First-principles data

With HSE06, we obtain for N on O's site next to a vacancy of La in hexagonal La2O3 (space group P-3m1) (remark: N_O–v_La(+4) may not be converged; N_O(+4) may not be converged; the host may rearrange around v_La(0)) a complex binding energy (positive = bound) for (N_O-V_La)•••• from N_O•••• + V_La× of 5.02 eV. With PBEsol+SOC, we obtain for AgGaSc2 (space group Fm-3m, cubic) a density of electronic states g(E) within roughly 0.2 eV on either side of the Fermi level of 0.836 states/eV per atom and a mean Fermi velocity ⟨v_F⟩ of 2.528 10⁵ m/s.